With SG4, we obtain for Al2GaB6 (R-3m) a lowest optical phonon at the zone centre (negative if imaginary) of 162.7 cm⁻¹. With PET-MAD-S 1.6+D3(BJ) (machine-learned potential), we obtain for Ba2LuAuO6 (Fm-3m) a lowest optical phonon at the zone centre (negative if imaginary) of 14.71 cm⁻¹.